GaSbS3 (Pnma) | r2SCAN+rVV10 | in-plane m_e*: 0.63 mₑ | electron effective mass m_n* (density of states): 0.72 mₑ | effective conduction band density of states (300 K): 1.5e+19 per cm³ | energy of the next conduction band above the lowest one: 0.38 eV | hole eff. mass: 1.3 mₑ | effective mass of holes within the layers: 0.88 mₑ
V2O2BrCl (Pmm2) | r2SCAN+U+rVV10 | in-plane m_e*: 3.1 mₑ | electron effective mass m_n* (density of states): 8.5 mₑ | effective conduction band density of states (300 K): 6.2e+20 per cm³ | separation between the lowest conduction band and the next one of the same spin: 0.06 eV | hole eff. mass: 3.7 mₑ | effective mass of holes within the layers: 2.5 mₑ
TaTcS4 (Pm) | r2SCAN+rVV10 | in-plane m_e*: 2.3 mₑ | electron effective mass m_n* (density of states): 8.7 mₑ | effective conduction band density of states (300 K): 6.4e+20 per cm³ | energy of the next conduction band above the lowest one: 1.13 eV | hole eff. mass: 0.94 mₑ | effective mass of holes within the layers: 0.77 mₑ
SrPbBr4 (C2/m) | r2SCAN+rVV10 | in-plane m_e*: 0.49 mₑ | electron effective mass m_n* (density of states): 0.96 mₑ | effective conduction band density of states (300 K): 2.4e+19 per cm³ | energy of the next conduction band above the lowest one: 1.13 eV | hole eff. mass: 1.2 mₑ | effective mass of holes within the layers: 1.1 mₑ
Hg2SiF6 (P-1) | r2SCAN+rVV10 | in-plane m_e*: 1.6 mₑ | electron effective mass m_n* (density of states): 5.3 mₑ | effective conduction band density of states (300 K): 3.1e+20 per cm³ | energy of the next conduction band above the lowest one: 2.72 eV | hole eff. mass: 2.6 mₑ | effective mass of holes within the layers: 2.7 mₑ
Ca2Al(OH)6Br·2H2O (P-1) | r2SCAN+rVV10 | in-plane m_e*: 0.46 mₑ | electron effective mass m_n* (density of states): 0.50 mₑ | effective conduction band density of states (300 K): 8.9e+18 per cm³ | energy of the next conduction band above the lowest one: 2.62 eV | hole eff. mass: 8.4 mₑ | effective mass of holes within the layers: 6.6 mₑ
Co(O2)F2 (P2/c) | r2SCAN+U+rVV10 | in-plane m_e*: 10 mₑ | separation between the lowest conduction band and the next one of the same spin: 0.00 eV | hole eff. mass: 43 mₑ | effective mass of holes within the layers: 29 mₑ